DFT results

MgCuAl (Imma) was studied in DFT-PBEsol, where its net magnetic moment per formula unit equals 0.00 μB. Within r2SCAN+rVV10, RaAuSb (P63/mmc, hexagonal) is found to have a total spin moment of 0.00 μB per formula unit.